Computed values

Formula	Symmetry	Theory	Result
orthorhombic Ca2GeSnSr2	Pmn21	PBEsol	volume of the conventional unit cell 382.1 Å³; number of formula units Z 2
monoclinic AlMgO5P	P21/c	PET-OMat-S (machine-learned potential)	volume of the conventional unit cell 410.5 Å³; number of formula units Z 4
tetragonal NiTiV	I4mm	r2SCAN+rVV10	volume of the conventional unit cell 79.25 Å³; number of atoms in the cell 6
orthorhombic GeO4Sn	Cmmm	revPBE	volume of the conventional unit cell 140.2 Å³; number of formula units Z 2; volume per atom 11.69 Å³
2H-SnS2	P-3m1	r2SCAN+rVV10	volume of the conventional unit cell 69.10 Å³; number of atoms in the cell 3; volume per atom 23.03 Å³
monoclinic PbSSn2Te2	Cm	PET-OMat-S (machine-learned potential)	volume of the conventional unit cell (12 atoms) 374.8 Å³
trigonal InSbSe2Te	P3m1	rev-vdW-DF2	volume of the conventional unit cell 141.6 Å³; number of formula units Z 1; volume per atom 28.33 Å³
monoclinic CoLi2O4Sn	P2/m	HSE06	volume of the conventional unit cell (Z = 1) 79.13 Å³; volume per atom 9.891 Å³
monoclinic CsGeH	P21/m	PBEsol	volume of the conventional unit cell 160.9 Å³; number of formula units Z 2
trigonal NbSSe	P-3m1	r2SCAN+D4	volume of the conventional unit cell (Z = 2) 127.4 Å³
rhombohedral MgN5Zr4	R-3m	r2SCAN	volume of the conventional unit cell (hexagonal axes) 354.6 Å³; number of formula units Z 3
Sb4Te3Se3	Cm	rev-vdW-DF2	volume of the conventional unit cell 603.4 Å³; number of formula units Z 2